DFT results

formula, symmetry, system, theory, remark, result, measured
LiInSe2, Pna21, -, r²SCAN+rVV10, -, m_h* along a 0.98 m0; c-axis hole effective mass 1.5 m0; hole effective mass along b 1.7 m0, -
YSc5Pt6, "Cmmm, orthorhombic", -, r²SCAN, -, enthalpy of formation -1.28 eV/atom, -
MgBe2Se3, "Cc, monoclinic", -, r²SCAN, -, elastic modulus c46 -10.7 GPa, -
C6H8Cl2CuN2, "C2/m, monoclinic", -, r²SCAN+rVV10, -, closest H–C contact distance 1.08 Å; closest N–C contact distance 1.33 Å; closest N–Cu contact distance 2.05 Å; closest Cu–Cl contact distance 2.25 Å, -
FeAuO4, I41md, -, r²SCAN+U, -, incompressibility 205 GPa, -
Ba3Sr3As4P2, "P-62m, hexagonal", T = 600 K, r²SCAN+rVV10, -, lattice contribution to the thermal conductivity parallel to a 1.3 W/m-K; κ_L along b 1.3 W/m-K; lattice thermal conductivity along the c axis 1.4 W/m-K, -
Ag2TeO4, "Fddd, orthorhombic", -, r²SCAN, -, σ_abs/V for a small spherical nanoparticle in water at λ = 400–700 nm 10 μm²/μm³; σ_abs/V for a small spherical nanoparticle in water at λ = 700–1350 nm 2.6 μm²/μm³, -
YCuSe2, "C2/m, monoclinic", T = 300 K, r²SCAN, -, wavenumber below which vibrational modes carry 50% of the heat current 34 1/cm; wavenumber below which vibrational modes carry 90% of the heat current 78 1/cm, -
NbPd9Bi2, "P4/mmm, tetragonal", -, r²SCAN, -, niobium electric field gradient (V_zz) 1.17 ×10²¹ V/m²; asymmetry parameter of the electric field gradient at Nb 0.00; magnitude of the Nb quadrupole coupling constant 9.02 MHz; highest ν_NQR(Nb) 1.50 MHz; bismuth electric field gradient (V_zz) -2.40 ×10²¹ V/m²; asymmetry parameter of the electric field gradient at Bi 0.00, -
AcCrTeO6, "P312, trigonal", -, r²SCAN+U, -, 3d-projected electron count per Cr site in the occupied bands 4.1; occupied Cr 3d band center relative to the valence band maximum -1.86 eV; 6d-projected electron count per Ac site in the occupied bands 0.9; occupied Ac 6d band center relative to the valence band maximum -3.64 eV; 5f-projected electron count per Ac site in the occupied bands 0.4; occupied Ac 5f band center relative to the valence band maximum -2.97 eV, -
ZnMn(CO3)2, "R-3, rhombohedral", T = 600 K, r²SCAN+U, -, a-axis κ_ph within one 100 nm crystallite 2.7 W/m-K; lattice thermal conductivity along the b axis within a single 100 nm grain 2.7 W/m-K; phonon thermal conductivity in the c direction inside one 100 nm grain 2.2 W/m-K, -
Pd, "Fm-3m, cubic", -, r²SCAN, -, intrinsic resistivity at 300 K 9.5 μΩ cm, resistivity = 11 μΩ cm (bulk value)
SiO2, "P21/c, monoclinic", (100) in-plane biaxial strain of +0.75%, non-SCC DFTB (tight binding), -, strain energy per atom 0.026 meV atom⁻¹; mean in-plane stress (negative in compression) 0.267 GPa, -
SrYF5, "C2/c, monoclinic", hafnium-on-yttrium substitution, r²SCAN with HSE06 band edges, -, ZPL (h⁺ capture at q = 0) 7.83 eV; reorganisation energy λ for hole capture by a centre of charge 0 1.66 eV; avg. phonon energy (h⁺ capture at q = 0) 50 meV; lower bound on the Huang–Rhys factor S for hole capture in charge state 0 33.2; crossing-point barrier for nonradiative multiphonon hole capture by the center in charge state 0 5.75 eV; emission peak energy for radiative hole capture in charge state 0 6.17 eV, -
Y8IrZn2, C2/m, -, r²SCAN, -, volume 26.7 A^3/atom, -
Ga2TeSe2, Cc, electrons, r²SCAN + SOC, -, thermopower at 600 K for a doping level of 1e+18 cm⁻³ -539 μV K⁻¹; thermopower at 600 K for a doping level of 1e+19 cm⁻³ -346 μV K⁻¹; thermopower at 600 K for a doping level of 1e+20 cm⁻³ -190 μV K⁻¹; thermopower at 600 K for a doping level of 1e+21 cm⁻³ -107 μV K⁻¹, -
Ba2Au5Ga3, P-4m2, -, r²SCAN, -, DOS at the Fermi level (SOC included) 0.33 per eV per atom, -
film of hexagonal Mg(0001) on hexagonal BeO(0001)A, -, -, r²SCAN+rVV10, -, minimum atom–atom distance between film and substrate 2.06 Å; interface dipole 1.46 eV, -
Sr3Rh3Zn, "Cmcm, orthorhombic", -, r²SCAN, -, "ħω_p (intraband, unscreened) 2.48 eV; minimum unscreened plasma energy over polarizations 1.75 eV; lowest plasmon excitation energy 6.61 eV; plasmonic FOM (−Re ε/Im ε) at 633 nm 0.06; α_s (opaque sample) 48 %; daylight transmittance of a 10 nm film 29 %", -
CaPb3, "Pm-3m, cubic", -, r²SCAN + SOC, "The undoped crystal's own electrons and holes change the coefficient by 10 μV/K or more up to 10²⁰ per cm³ at 300 K, up to 10²¹ at 600 K and up to 10²¹ at 900 K, and the second set's often at heavier doping and lower temperature too. Those values, of which some even have their sign reversed, hang on the overlap, and on giving electrons and holes the same relaxation time. r2SCAN can close a real gap. HSE06 gives these bands no gap", thermopower of the undoped material at 300 K assuming DOS-proportional scattering 8 μV K⁻¹; thermopower of the undoped material at 600 K assuming DOS-proportional scattering 12 μV K⁻¹; thermopower of the undoped material at 900 K assuming DOS-proportional scattering 11 μV K⁻¹, -
Cu9Sn2Rh, Immm, -, r²SCAN+rVV10, -, DOS near E_F (about ±0.4 eV) 0.408 states/eV per atom; mixing energy relative to Cu3Sn and Cu3Rh in the I4/mmm structure -11.48 meV atom⁻¹, -
W2NiOsB2, Pmn21, -, r²SCAN, -, modulus of rigidity (G) 121 GPa; tensile modulus 325 GPa, -
HfTiRh4Zn2, P4/mmm, -, r²SCAN, -, elastic modulus c11 331 GPa; elastic modulus c12 128 GPa; elastic modulus c13 160 GPa; elastic modulus c33 301 GPa; elastic modulus c44 103 GPa; elastic modulus c66 75.6 GPa, -
IrBrF2, "C2/m, monoclinic", -, r²SCAN + SOC, -, spin splitting ΔE_VB 0.00 meV; valence-band spin-splitting strength α_v 0.00 eV Å; conduction-band spin splitting 0.00 meV; spin-splitting strength α in the conduction band 0.00 eV Å, -
CuNbO3, "C2/m, monoclinic", -, HSE06, -, computed E_gap 2.21 eV, band gap = 2.0 eV (approximate value)
Ti4GaAs, "P4/mcc, tetragonal", -, r²SCAN, -, interband imaginary permittivity ε″ at 0.5 eV 52; interband imaginary permittivity ε″ at 0.75 eV 45; interband imaginary permittivity ε″ at 1 eV 34; interband imaginary permittivity ε″ at 1.25 eV 28; interband imaginary permittivity ε″ at 1.5 eV 25; interband imaginary permittivity ε″ at 2 eV 23, -
NbCo5, "F-43m, cubic", -, r²SCAN, -, reflectance at 450 nm 55 %; reflectance at 550 nm 56 %; reflectance at 633 nm 58 %; reflectance at 650 nm 59 %, -
Na6O(PO4)I, "F-43m, cubic", -, r²SCAN, -, band gap E_g neglecting spin-orbit coupling (r2SCAN) 3.13 eV, -
Y3Ni2PdIn3, "P-62m, hexagonal", -, r²SCAN, -, spectral position of the reflectivity minimum 600 nm; reflectance at the dip 48 %, -
La4FeSb2S10, "Pbcm, orthorhombic", using the r²SCAN-relaxed structure, PBE0, -, computed E_g (direct) 2.73 eV, -
VCr3Ir4, I4/mmm, -, r²SCAN, -, enthalpy of formation -0.33 eV/atom, -
rock-salt HfC, -, -, r²SCAN, -, plasma frequency 3.74 eV; square root of the mean-square Fermi velocity 7.65 ×10⁵ m/s; product of electrical resistivity ρ and carrier mean free path λ 27.8 ×10⁻¹⁶ Ω m², -